DFT results

* CrLa$_2$O$_6$ [C2/c], holes in the valence band: r2SCAN + spin-orbit coupling thermopower S with 1e+18 carriers/cm³ at 600 K 831 μV/K, thermopower S with 1e+19 carriers/cm³ at 600 K 632 μV/K, thermopower S with 1e+20 carriers/cm³ at 600 K 434 μV/K, thermopower S with 1e+21 carriers/cm³ at 600 K 235 μV/K
* AlBCaO$_4$ [Ccc2], holes in the valence band: r2SCAN + spin-orbit coupling (remark: The holes are so heavy that they may hop rather than move in bands, which the calculation assumes) thermopower S with 1e+18 carriers/cm³ at 600 K 822 μV/K, thermopower S with 1e+19 carriers/cm³ at 600 K 623 μV/K, thermopower S with 1e+20 carriers/cm³ at 600 K 425 μV/K, thermopower S with 1e+21 carriers/cm³ at 600 K 232 μV/K
* PtGeSeS2 [C2/m], holes: HSE06 + spin-orbit coupling thermopower S with 1e+18 carriers/cm³ at 600 K 567 μV/K, thermopower S with 1e+19 carriers/cm³ at 600 K 370 μV/K, thermopower S with 1e+20 carriers/cm³ at 600 K 183 μV/K, thermopower S with 1e+21 carriers/cm³ at 600 K 56 μV/K
* H$_2$Na$_2$Pd [I4/mmm], conduction-band electrons: HSE06 + spin-orbit coupling thermopower S with 1e+18 carriers/cm³ at 600 K -50 μV/K, thermopower S with 1e+19 carriers/cm³ at 600 K -50 μV/K, thermopower S with 1e+20 carriers/cm³ at 600 K -54 μV/K, thermopower S with 1e+21 carriers/cm³ at 600 K -41 μV/K